Simulation summary

| formula | space group | functional | result |
|---|---|---|---|
| NiMo₂P₃ | #12 | r²SCAN | shear modulus 106 GPa; Young's modulus 270 GPa; Poisson ratio 0.27; density 6.79 g/cm³; hydrostatic bulk modulus 197 GPa; universal anisotropy index 0.60 |
| FePd3Si2 | P21/m | r²SCAN | shear modulus 52 GPa; Young's modulus 144 GPa |
| AgLaBaTe₂S | #63 | r²SCAN+rVV10 | shear modulus 26.3 GPa; Young's modulus 66.0 GPa; Poisson ratio 0.25; density 6.03 g/cm³; hydrostatic bulk modulus 44.6 GPa; universal anisotropy index 0.18 |
| Sn₃PdIr₂La₃ | #189 | r²SCAN | shear modulus 45.2 GPa; Young's modulus 118 GPa; Poisson ratio 0.31; density 10 g/cm³; hydrostatic bulk modulus 103 GPa; universal anisotropy index 0.04 |
| Mn₂V₂C₃ | #166 | r²SCAN | shear modulus 104 GPa; Young's modulus 270 GPa |
| V₃K₂O₈ | #100 | r²SCAN+U | shear modulus 19 GPa; Young's modulus 50 GPa |
| Ni₃Y₄C₅ | #12 | r²SCAN | shear modulus 57.0 GPa; Young's modulus 147 GPa; Poisson ratio 0.29; density 5.61 g/cm³; hydrostatic bulk modulus 117 GPa; universal anisotropy index 1.2 |
| AlSc₃O₆ | #148 | r²SCAN | shear modulus 95 GPa; Young's modulus 246 GPa |